{"compound": "NO4Sr4Y", "space_group": "I4/m, #87", "method": "DFT-r2SCAN", "magnetization M [μ_B/atom]": 0.00}
{"compound": "Co2Pt3Cu", "space_group": "P4/mmm", "system": "(101) surface, 10.4 Å film", "method": "HSE12", "magnetization M [μ_B/atom]": 0.93}
{"compound": "Ce2PdIn8", "space_group": "P4/mmm", "system": "+3% uniaxial strain along [100], other dimensions held", "method": "DFT-r2SCAN", "magnetization M [μ_B/atom]": 0.19}
{"compound": "C24H22CoN8O4S2", "space_group": "P-1, #2", "method": "r²SCAN+rVV10", "magnetization M [μ_B/atom]": 0.05}
{"compound": "InMo3O3", "space_group": "C2/m, #12", "method": "DFT-r2SCAN", "magnetization M [μ_B/atom]": 0.00}
{"compound": "CoFe3Ni7Pt", "space_group": "Pmmm, #47", "method": "DFT-r2SCAN", "magnetization M [μ_B/atom]": 1.36}
{"compound": "(0001)-oriented In2Ti3 surface", "space_group": "R-3m, #166", "system": "4.9 Å slab", "method": "HSE12s", "magnetization M [μ_B/atom]": 0.75}
{"compound": "BeLiP", "space_group": "R3m, #160", "method": "DFT-r2SCAN", "magnetization M [μ_B/atom]": 0.00}
{"compound": "La3Pt2CuAu3", "space_group": "P-62m", "method": "DFT-r2SCAN", "magnetization M [μ_B/atom]": 0.00}
{"compound": "As4Np3", "space_group": "I-43d, #220", "method": "DFT-r2SCAN", "magnetization M [μ_B/atom]": 0.00, "experiment": "saturation moment per atom 0.57 μB (magnetization)"}
{"compound": "NiAg2Mn2O6", "space_group": "R3", "system": "at 6 GPa", "method": "DFT-HSE06", "magnetization M [μ_B/atom]": 0.18}
{"compound": "FeTiV4", "space_group": "C2/m, #12", "method": "DFT-r2SCAN", "magnetization M [μ_B/atom]": 0.00}
{"compound": "GdINa2O6", "space_group": "P21/c, #14", "method": "DFT-r2SCAN", "magnetization M [μ_B/atom]": 0.00}
{"compound": "CoMgPtTi", "space_group": "F-43m, #216", "method": "DFT-r2SCAN", "magnetization M [μ_B/atom]": 0.00}
{"compound": "MnBeSe2", "space_group": "I-42d", "system": "on the lattice of MgBeSe2", "method": "BEEF-vdW", "magnetization M [μ_B/atom]": 1.25}
{"compound": "Br9Cs3HgMn2", "space_group": "R3m, #160", "method": "r²SCAN+U+rVV10", "magnetization M [μ_B/atom]": 0.00}
{"compound": "Ba8Cu12La4O27", "space_group": "C2/m, #12", "method": "DFT-r2SCAN", "magnetization M [μ_B/atom]": 0.00}
{"compound": "Ni2Rh5Ru", "space_group": "I4/mmm, #139", "method": "DFT-r2SCAN", "magnetization M [μ_B/atom]": 0.75}
{"compound": "Mg4MnNi2O8", "space_group": "Pmmn, #59", "method": "r²SCAN+U", "magnetization M [μ_B/atom]": 0.00}
{"compound": "Cl8K3Na3Sc", "space_group": "R-3m, #166", "method": "r²SCAN+rVV10", "magnetization M [μ_B/atom]": 0.00}
{"compound": "KCu2MoCl8", "space_group": "P-1", "method": "r²SCAN+U+rVV10", "magnetization M [μ_B/atom]": 0.08}
{"compound": "C3Cr2V4Zn3", "space_group": "C2/c, #15", "method": "DFT-r2SCAN", "magnetization M [μ_B/atom]": 0.00}
{"compound": "Pb2TiO(SeO3)2ClF", "space_group": "P21", "method": "r²SCAN+rVV10", "magnetization M [μ_B/atom]": 0.00}
{"compound": "MnNa5S4", "space_group": "Pmmn, #59", "method": "DFT-r2SCAN", "magnetization M [μ_B/atom]": 0.40}